Task: estimate the r2SCAN+rVV10 result for La4IrTe2S in P2/m.
Answer: position of the reflectivity dip 650 nm and reflectivity at the dip 24 %

Q: What does r2SCAN+rVV10 give for La6PSe3S2 in C2/m?
A: The position of the reflectivity dip is 570 nm and the reflectivity at the dip is 11 %.

Task: estimate the DFT (r2SCAN) result for Ti3Fe2Rh in P4/mmm.
Answer: position of the reflectivity dip 460 nm and reflectivity at the dip 48 %

Task: estimate the DFT (r2SCAN) result for TiV2W in P4/mmm.
Answer: position of the reflectivity dip 440 nm and reflectivity at the dip 50 %

Task: estimate the DFT (r2SCAN) result for ScHf3 in Pmm2.
Answer: position of the reflectivity dip 650 nm and reflectivity at the dip 48 %

Q: What does DFT (r2SCAN) give for Ba2Mg4AlGe3 in P-4m2?
A: The position of the reflectivity dip is 630 nm and the reflectivity at the dip is 38 %.

Q: What does DFT (r2SCAN) give for Mg3ZnGa3 in C2/m?
A: The position of the reflectivity dip is 670 nm and the reflectivity at the dip is 59 %.

Q: What does DFT (r2SCAN) give for Sc2MgInC in P4/mmm?
A: The position of the reflectivity dip is 540 nm and the reflectivity at the dip is 38 %.